Simulation summary

compound; space group; method; field gradient Vzz (Mo) [×10²¹ V/m²]; field gradient's asymmetry (Mo); quadrupole coupling size (Mo) [MHz]; highest NQR line (Mo) [MHz]
TmMoO4; C2/c; r2SCAN+U; 2.84; 0.76; 1.51; 0.416